Simulation summary

Na₂PdP₂O₇ (space group P1̄) by r2SCAN+rVV10 -> magnetic moment 0.00 μB per atom
MnI₂·2H₂O (space group Cm) by r2SCAN+rVV10 -> magnetic moment 0.00 μB per atom
Rb2Pd3Sb (space group R-3m) by r2SCAN meta-GGA -> magnetic moment 0.00 μB per atom
Li3Sc6Pt4Sb7 (space group R3) by HSE06 hybrid DFT -> magnetic moment 0.00 μB per atom
Zr₃B₂S₂ (space group P6̄m2) by r2SCAN meta-GGA -> magnetic moment 0.00 μB per atom
MnRu4Si3 (space group Im-3m) by DFT (PBE) -> magnetic moment 0.38 μB per atom
Ba2HgTe3 (space group Cmcm) by r2SCAN+rVV10 -> magnetic moment 0.00 μB per atom
BaLu₂Se₄ (space group Pnma) by r2SCAN+rVV10 -> magnetic moment 0.00 μB per atom
β-Hg₂MoO₄ (space group P2₁/c) by r2SCAN+rVV10 -> magnetic moment 0.00 μB per atom
CoThI₅Br (space group P1̄) by r2SCAN+U -> magnetic moment 0.00 μB per atom
Li₂Cd₂Zn (space group P4/m) by r2SCAN meta-GGA -> magnetic moment 0.00 μB per atom
BiNbS₂ (space group P6₃/mmc) by DFT (PBEsol) -> magnetic moment 0.00 μB per atom
BiSc2Se3I3 (space group Pmmn) by r2SCAN+D4 -> magnetic moment 0.00 μB per atom
beta-Ag₂CdI₄ (space group I4̄) by r2SCAN meta-GGA -> magnetic moment 0.00 μB per atom
BaSrMoO₅ (space group Pna2₁) by r2SCAN meta-GGA -> magnetic moment 0.00 μB per atom
Cs₃SbO₄ (space group Pmmn) by r2SCAN meta-GGA -> magnetic moment 0.00 μB per atom
AlB3O6 (space group Iba2) by r2SCAN+rVV10 -> magnetic moment 0.00 μB per atom
Sr2InTaO6 (space group P21/c) by r2SCAN meta-GGA -> magnetic moment 0.00 μB per atom
LiYAu₄ (space group F4̄3m) by r2SCAN meta-GGA -> magnetic moment 0.00 μB per atom
BiCrS₂Br₂ (space group Pmm2), two-dimensional (2D) nanosheet, 2 layers by vdW-DF2 -> magnetic moment 0.50 μB per atom
TiNiAs (space group P6̄2m) by r2SCAN+rVV10 -> magnetic moment 0.00 μB per atom
TaBrCl₄ (space group Pmmn) by r2SCAN+rVV10 -> magnetic moment 0.00 μB per atom
Nb₄NiB₄ (space group Immm) by DFT (PBE) -> magnetic moment 0.00 μB per atom
Mg₄Rh₂ZnSn (space group P4̄m2) by r2SCAN+rVV10 -> magnetic moment 0.00 μB per atom
CdRh2Se4 (space group Fd-3m) by r2SCAN meta-GGA -> magnetic moment 0.00 μB per atom
AgGa₂Te₃I (space group Cm) by r2SCAN meta-GGA -> magnetic moment 0.00 μB per atom
MnCl (space group Pm3̄m) by r2SCANh -> magnetic moment 0.00 μB per atom
In₄P₂S₃ (space group Imm2) by r2SCAN meta-GGA -> magnetic moment 0.00 μB per atom
NiCo₂FeSe₄ (space group I4̄2m) by r2SCAN meta-GGA -> magnetic moment 0.25 μB per atom
MoAu3 (space group Fm-3m) by DFT (PBE) (remark: not the ground state) -> magnetic moment 0.30 μB per atom
Cs3Pd2O4 (space group Cmcm) by r2SCAN+rVV10 (remark: the magnetic order is undecided) -> magnetic moment 0.11 μB per atom
VSn₂S₆, two-dimensional (2D) nanosheet by r2SCAN meta-GGA -> magnetic moment 0.11 μB per atom